Task: estimate the r2SCAN with HSE06 band edges result for interstitial Ti in BaTi4O9 (space group Pmmn) (remark: further charges may be stable).
Answer: trap level E<sub>t</sub> − E<sub>v</sub> (1+/0) 3.82 eV and trap depth E<sub>c</sub> − E<sub>t</sub> (1+/0) 0.61 eV

Q: What does DFT-r2SCAN give for the YBaF<sub>5</sub>(110) surface (space group C2/c) (F termination above Ba)?
A: The outward displacement of the outermost F atoms relative to the slab centre is -0.19 Å.